Simulation summary

compound & space group & functional & result \\
\hline
SnNbMoSe6 & P3m1 & rev-vdW-DF2 & volume of the unit cell (9 atoms) 203.2 Å³ \\
RbMnRhAs2 & I-4m2 & r²SCAN & volume of the conventional unit cell 227.7 Å³; number of formula units Z 2; volume per atom 22.77 Å³ \\